Computed values

formula, space group, method, result
MgPd8Pt71, P4/m, r2SCAN meta-GGA, conventional cell volume (80 atoms) 1218 Å³; volume per atom 15.23 Å³
Cu2 O4 Pb1, I4_1/a, r2SCANh, conventional cell volume (28 atoms) 301.0 Å³
Cu2 Mg1 Rh1, I-4m2, rSCAN, conventional cell volume (Z = 2) 106.3 Å³
Be3 Hg1 S2 Te2, Cm, HISS, conventional cell volume 692.0 Å³; number of formula units Z 4
As1 Ni7 Si16, Fm-3m, r2SCAN meta-GGA, conventional cell volume (Z = 4) 1317 Å³
Br1 I3 Nb1, C2/m, rVV10, conventional cell volume (Z = 4) 690.2 Å³
NdTaO4 (neodymium tantalate), P2_1/c, GGA-PBEsol, conventional cell volume (Z = 4) 313.4 Å³
LiAlO2, I-42d, MACE-MPA-0 (machine-learned potential), conventional cell volume (16 atoms) 168.6 Å³